DFT results

C14H20CuN4O12Zn [P-1] by r2SCAN+rVV10 -> C44 6.0 GPa, C55 6.8 GPa, C66 5.4 GPa, C14 -1.9 GPa, C15 1.7 GPa, C16 0.8 GPa
Sn₂Rh₂Ba [I4/mmm, no. 139] by r²SCAN -> C11 123 GPa, C12 57.0 GPa, C13 50.7 GPa, C33 68.2 GPa, C44 42.0 GPa, C66 46.7 GPa
RuZr₆O [P1̄, no. 2] by r²SCAN -> C45 -1.8 GPa, C46 -0.9 GPa, C56 -2.7 GPa
NbHfP [Pnma, no. 62] by r²SCAN -> C44 130 GPa, C55 85.6 GPa, C66 139 GPa
MgHgSe2 [C2/m] by r2SCAN+rVV10 -> C44 11.8 GPa, C55 22.0 GPa, C66 16.2 GPa, C15 18.0 GPa, C25 4.9 GPa, C35 34.4 GPa
SnTi₃C [Cmcm, no. 63] by r²SCAN -> C11 277 GPa, C12 87.4 GPa, C13 83.8 GPa, C22 167 GPa, C23 107 GPa, C33 296 GPa
TiPdTe₄ [P2/m, no. 10] by r2SCAN+rVV10 -> C46 -9.4 GPa
FeB-type CuY [Pnma, no. 62] by r²SCAN -> C44 28.0 GPa, C55 16.0 GPa, C66 31.8 GPa
chalcopyrite BeGeAs₂ by r²SCAN -> C11 134 GPa, C12 49.3 GPa, C13 47.3 GPa, C33 137 GPa, C44 70.7 GPa, C66 71.6 GPa
KLi2BO3 [Pnma] by r²SCAN -> C11 71.9 GPa, C12 28.9 GPa, C13 45.5 GPa, C22 74.3 GPa, C23 48.6 GPa, C33 89.8 GPa
Ga₂WTi₃ [P4/mmm, no. 123] by r²SCAN -> C11 202 GPa, C12 145 GPa, C13 107 GPa, C33 207 GPa, C44 84.1 GPa, C66 87.9 GPa
NbLu₃O₇ [P1̄, no. 2] by r²SCAN -> C45 17.8 GPa, C46 3.2 GPa, C56 3.5 GPa